First-principles data

HSE06 hybrid DFT gives Ge$_{6}$SnSi$_{3}$C$_{6}$ (space group Pm) a cell volume of 223.8 Å³, a number of formula units Z of 1 and a volume per atom of 13.99 Å³.

r2SCAN meta-GGA predicts that Ca2Pd2Si (space group Immm) has a cell volume of 207.3 Å³ and a number of atoms in the cell of 10.

GGA-PBE predicts that P2OTe2 (space group P4/nmm) has a cell volume (Z = 2) of 210.6 Å³ and a volume per atom of 21.06 Å³.

PBE+D3(BJ) gives Ga$_{2}$PAs (space group P3m1) a cell volume of 87.48 Å³, a number of formula units Z of 1 and a volume per atom of 21.87 Å³.

r2SCAN+rVV10 gives MgZnO$_{2}$ (magnesium zinc oxide) (space group R-3m) a cell volume (hexagonal axes, 12 atoms) of 113.2 Å³.

MACE-MPA-0 (machine-learned potential) gives NaCl-type MgTe a cell volume (Z = 4) of 214.6 Å³.

r2SCAN meta-GGA gives HgCu$_{2}$SiSeSTe$_{2}$ (space group Cm) a cell volume of 391.9 Å³, a number of atoms in the cell of 16 and a volume per atom of 24.50 Å³.

r2SCAN meta-GGA gives Y$_{2}$Zr$_{2}$O$_{7}$ (yttrium zirconium oxide) (space group C2/m) a cell volume of 359.2 Å³ and a number of atoms in the cell of 22.

r2SCAN meta-GGA predicts that CaGa2O4 (space group P21/c) has a cell volume (56 atoms) of 740.3 Å³.

r2SCAN meta-GGA gives In2SnTe (space group I-42d) a cell volume (16 atoms) of 584.9 Å³.

HSE06 hybrid DFT gives TiPd$_{5}$Sb (titanium palladium antimonide) (space group P4/mmm) a cell volume of 116.1 Å³ and a number of formula units Z of 1.

PBEsol+D3 predicts that CdZn$_{2}$TeO$_{6}$ (space group R3) has a cell volume (hexagonal axes) of 341.0 Å³, a number of formula units Z of 3 and a volume per atom of 11.37 Å³.

r2SCAN meta-GGA gives Al$_{5}$Ru$_{12}$Zr$_{9}$Cs$_{2}$Sb$_{2}$ (space group P3m1) a cell volume of 649.8 Å³ and a number of atoms in the cell of 30.

r2SCAN+rVV10 predicts that ZrP$_{2}$S$_{7}$ (space group Fddd) has a cell volume of 3830 Å³, a number of atoms in the cell of 160 and a volume per atom of 23.94 Å³.

GGA-PBEsol gives intermetallic RhPt$_{3}$ (space group Pm-3m) a cell volume (Z = 1) of 58.53 Å³ and a volume per atom of 14.63 Å³.

r2SCAN+rVV10 predicts that OsCr$_{3}$O$_{6}$F$_{2}$ (space group Immm) has a cell volume (Z = 2) of 246.5 Å³.